1. ZnPt (space group P$\bar{6}$m2, no. 187), on the lattice of LiPt: DFT-PBEsol average nearest-neighbor distance 2.621 Å, average distance from the Zn site to its 12 nearest neighbors 2.672 Å
2. GaAl$_{2}$N$_{3}$ (space group I4/mmm, no. 139), -2.25% biaxial strain in the (100) plane, other dimensions held: DFT-PBEsol average nearest-neighbor distance 1.990 Å, shortest center-to-vertex distance in the Ga coordination polyhedron 2.032 Å, longest center-to-vertex distance in the Ga coordination polyhedron 2.043 Å
3. Cu$_{2}$InGaO$_{4}$ (space group R$\bar{3}$m, no. 166), on the lattice of Cu2InAlO4: DFT-PBEsol average nearest-neighbor distance 1.881 Å, average distance from the Ga site to its 6 nearest neighbors 2.015 Å
4. RhCuTi$_{2}$ (space group P4/mmm, no. 123), on the lattice of RhCuAl2: DFT-PBEsol average nearest-neighbor distance 2.556 Å, average distance from the Ti site to its 8 nearest neighbors 2.568 Å
5. delta-WC, +2.25% biaxial strain in the (10-10) plane, other dimensions held: DFT-PBEsol average nearest-neighbor distance 2.216 Å, shortest center-to-vertex distance in the C coordination polyhedron 2.216 Å, longest center-to-vertex distance in the C coordination polyhedron 2.231 Å
6. AgAl4 (space group R-3m), (10-11) surface, 5.0 Å film: DFT-PBEsol average nearest-neighbor distance 2.604 Å, vertical distance between the film's topmost and bottommost nuclei 4.140 Å, min. internuclear distance 2.554 Å
7. ordered Hf$_{0.5}$Ti$_{0.5}$O$_{2}$ (space group C2/m, no. 12), (001) surface, 13.0 Å film: DFT-PBE average nearest-neighbor distance 1.902 Å, vertical distance between the film's topmost and bottommost nuclei 12.88 Å, min. internuclear distance 1.619 Å
8. KAlF$_{4}$ (space group I$\bar{4}$m2, no. 119), (100) surface, 14.6 Å film: DFT-PBE average nearest-neighbor distance 1.885 Å, vertical distance between the film's topmost and bottommost nuclei 13.90 Å
9. Mg$_{3}$Bi (space group Pm$\bar{3}$m, no. 221), (111) surface, 15.8 Å film: DFT-PBEsol average nearest-neighbor distance 3.185 Å, vertical distance between the film's topmost and bottommost nuclei 13.20 Å, min. internuclear distance 3.154 Å
10. Zr$_{2}$HfC$_{3}$ (space group I4/mmm, no. 139), on the lattice of Zr2TaC3: DFT-PBEsol average nearest-neighbor distance 2.281 Å, average distance from the Hf site to its 6 nearest neighbors 2.290 Å
11. ordered Sn$_{0.5}$Si$_{0.5}$O$_{2}$ (space group C222$_{1}$, no. 20), on the lattice of GeSiO4: DFT-PBE average nearest-neighbor distance 1.699 Å, average distance from the Sn site to its 4 nearest neighbors 1.952 Å
12. CrTaO$_{4}$ (space group I4$_{1}$md, no. 109), (110) surface, 4.7 Å film: DFT-PBEsol average nearest-neighbor distance 1.869 Å, vertical distance between the film's topmost and bottommost nuclei 4.264 Å, min. internuclear distance 1.857 Å
13. NiSe (space group P6$_{3}$/mmc, no. 194), on the lattice of NiS: DFT-PBEsol average nearest-neighbor distance 2.340 Å, average distance from the Se site to its 6 nearest neighbors 2.340 Å
14. GaAl2BN4 (space group I-42m), +1.6% biaxial strain in the (100) plane, other dimensions held: DFT-PBEsol average nearest-neighbor distance 1.740 Å, shortest center-to-vertex distance in the Ga coordination polyhedron 1.991 Å, longest center-to-vertex distance in the Ga coordination polyhedron 1.991 Å
15. Al$_{2}$S$_{3}$ (space group Cc, no. 9): DFT-PBEsol (remark: doubtful) average nearest-neighbor distance 2.226 Å, length of lattice vector a 11.16 Å, b-axis lattice constant 6.405 Å, cell parameter along the c axis 6.975 Å, average distance from the Al site to its 4 nearest neighbors 2.270 Å
16. Hf$_{2}$NbC$_{2}$N (space group P3m1, no. 156), on the lattice of Hf2ZrC2N: DFT-PBEsol average nearest-neighbor distance 2.272 Å, average distance from the Nb site to its 6 nearest neighbors 2.274 Å
17. fluorite-type CoSi$_{2}$, +2% uniaxial strain along [110], other dimensions held: DFT-PBEsol average nearest-neighbor distance 2.308 Å, shortest center-to-vertex distance in the Si coordination polyhedron 2.308 Å, longest center-to-vertex distance in the Si coordination polyhedron 2.323 Å
18. Ba2CdWO6 (space group Fm-3m), on the lattice of Ba2MgWO6: DFT-PBEsol average nearest-neighbor distance 2.108 Å, average distance from the Cd site to its 6 nearest neighbors 2.147 Å
19. Al$_{3}$NP$_{2}$ (space group Imm2, no. 44), on the lattice of Ga3NP2: DFT-PBEsol average nearest-neighbor distance 2.078 Å, average Al-site bond length (first coordination sphere) 2.111 Å
20. PdAu, (11$\bar{2}$0) slab, about 8 Å thick, with Zn for the outermost Au: DFT-PBEsol average nearest-neighbor distance 2.629 Å, distance from a substituted site to the nearest host atom in the film 2.582 Å
21. delta3-MoN, +2% biaxial strain in the (0001) plane, other dimensions held: DFT-PBE average nearest-neighbor distance 2.162 Å, shortest center-to-vertex distance in the Mo coordination polyhedron 2.149 Å, longest center-to-vertex distance in the Mo coordination polyhedron 2.256 Å
22. HfVNbN$_{3}$ (space group I4mm, no. 107), on the lattice of HfTiNbN3: DFT-r2SCAN average nearest-neighbor distance 2.115 Å, average distance from the V site to its 6 nearest neighbors 2.218 Å
23. TaNbSe5 (space group Pm), on the lattice of TaNbS5: DFT-PBE average nearest-neighbor distance 2.441 Å, average Se-site bond length (first coordination sphere) 2.506 Å
24. ZrTiGe$_{2}$Si$_{2}$ (space group C2, no. 5), (100) surface, 4.4 Å film: DFT-PBEsol average nearest-neighbor distance 2.530 Å, vertical distance between the film's topmost and bottommost nuclei 2.848 Å, min. internuclear distance 2.494 Å
25. ordered Ge$_{0.75}$Sn$_{0.25}$ (space group P$\bar{4}$m2, no. 115), +2% biaxial strain in the (100) plane, other dimensions held: DFT-PBE average nearest-neighbor distance 2.596 Å, shortest center-to-vertex distance in the Ge coordination polyhedron 2.560 Å, longest center-to-vertex distance in the Ge coordination polyhedron 2.696 Å
26. HfZrN2 (space group P4/mmm), on the lattice of HfZrC2: DFT-PBEsol average nearest-neighbor distance 2.319 Å, average distance from the N site to its 6 nearest neighbors 2.319 Å
27. TiNbRu$_{2}$ (space group Fm$\bar{3}$m, no. 225), (110) surface, 6.6 Å film: DFT-PBEsol average nearest-neighbor distance 2.616 Å, vertical distance between the film's topmost and bottommost nuclei 4.479 Å, min. internuclear distance 2.547 Å
28. SrCu$_{2}$O$_{3}$ (space group Pmmn, no. 59), (100) surface, 4.0 Å film: DFT-PBE average nearest-neighbor distance 1.950 Å, vertical distance between the film's topmost and bottommost nuclei 2.296 Å, min. internuclear distance 1.839 Å
29. TlBiSeTe (space group R3m, no. 160), (11$\bar{2}$0) surface, 4.4 Å film: DFT-PBEsol average nearest-neighbor distance 2.817 Å, vertical distance between the film's topmost and bottommost nuclei 2.392 Å, min. internuclear distance 2.664 Å
30. AgAl$_{3}$ (space group Cmmm, no. 65), on the lattice of CuAl3: DFT-PBEsol average nearest-neighbor distance 2.724 Å, average distance from the Ag site to its 12 nearest neighbors 2.752 Å
31. Pd2AgSn (space group P-6m2), on the lattice of Au2AgSn: DFT-r2SCAN average nearest-neighbor distance 2.789 Å, average distance from the Pd site to its 8 nearest neighbors 2.816 Å
32. VCoSn (space group F$\bar{4}$3m, no. 216), on the lattice of NbCoSn: DFT-PBEsol average nearest-neighbor distance 2.551 Å, average distance from the V site to its 4 nearest neighbors 2.551 Å